DFT results

magnesium chromium gallium oxide (Mg<sub>2</sub>CrGaO<sub>5</sub>) (P6<sub>3</sub>/mmc, no. 194)
functional: PBE+U
conventional cell volume: 203.4 Å³
number of formula units Z: 2

zirconium titanium oxide (Zr<sub>3</sub>TiO<sub>8</sub>) (Pmm2, no. 25)
functional: MACE-MPA-0 (machine-learned potential)
volume of the conventional unit cell: 138.3 Å³
number of formula units Z: 1
volume per atom: 11.52 Å³

intermetallic Sr<sub>2</sub>MgIn<sub>2</sub> (P4/mbm, no. 127)
functional: PET-OMat-S (machine-learned potential)
volume of the conventional unit cell (Z = 2): 339.2 Å³

beryllium chromium sulfide (BeCr<sub>2</sub>S<sub>4</sub>) (Pnma, no. 62)
functional: HSE06
cell volume (Z = 4): 461.2 Å³
volume per atom: 16.47 Å³

aluminum hafnium nitride (AlHf<sub>23</sub>N<sub>12</sub>) (Pmm2, no. 25)
functional: GGA-PBEsol
conventional cell volume: 538.9 Å³
number of formula units Z: 1
volume per atom: 14.97 Å³

SrPd2Ge2 (I4/mmm)
functional: r²SCAN
conventional cell volume: 199.1 Å³
number of atoms in the cell: 10

TaNb2O6 (P42/mnm)
functional: HSE06
conventional cell volume: 213.1 Å³
number of atoms in the cell: 18

GeSiO4 (P21/c)
functional: MACE-MPA-0 (machine-learned potential)
unit-cell volume (12 atoms): 106.4 Å³

RbTmO2 (R-3m)
functional: GGA-PBEsol
unit-cell volume (hexagonal axes): 195.1 Å³
number of atoms in the cell: 12

RbHgNO<sub>3</sub>Br<sub>2</sub> (P6<sub>3</sub>/mmc, no. 194)
functional: r2SCAN+rVV10
unit cell volume (Z = 2): 354.7 Å³

iridium bismuth antimonide (IrBiSb) (P2<sub>1</sub>/c, no. 14)
functional: r²SCAN
cell volume (12 atoms): 284.9 Å³

Na<sub>2</sub>H<sub>2</sub>PCl (Pm, no. 6)
functional: GGA-PBE
volume of the conventional unit cell (6 atoms): 112.2 Å³

Cu3Au-type Pt<sub>3</sub>Mn
functional: GGA-PBEsol
cell volume: 57.92 Å³
number of formula units Z: 1

Ba<sub>3</sub>BPO<sub>3</sub> (P6<sub>3</sub>/mmc, no. 194)
functional: r2SCAN+rVV10
unit cell volume (Z = 2): 352.6 Å³

NH<sub>4</sub>In<sub>4</sub>I<sub>5</sub> (P-4, no. 81)
functional: r²SCAN
cell volume: 392.0 Å³
number of atoms in the cell: 14
volume per atom: 28.00 Å³

C<sub>10</sub>H<sub>20</sub>N<sub>2</sub>O<sub>2</sub> (P-1, no. 2)
functional: r2SCAN+rVV10
unit-cell volume (68 atoms): 548.8 Å³